DFT results

Ir₉Y₂La in R3̄m
functional: DFT-r2SCAN
bandwidth of hyperbolic dispersion: 0.00 eV
mean ε2 over 800–2500 nm (interband only, no Drude term): 60

AlCu₄Sr₂Ge₃ in P4̄m2
functional: DFT-r2SCAN
bandwidth of hyperbolic dispersion: 0.00 eV
mean ε2 over 800–2500 nm (interband only, no Drude term): 26